Simulation summary

Q: What does DFT-r2SCAN give for Al8Cu4Th [I4/mmm, #139]?
A: The volume of the conventional unit cell (Z = 2) is 401.1 Å³.